the zirconium indium sulfide Zr5In3S in #193 was studied in r²SCAN, where its quadrupole coupling size (S) equals 5.23 MHz and its highest NQR line (S) equals 2.62 MHz.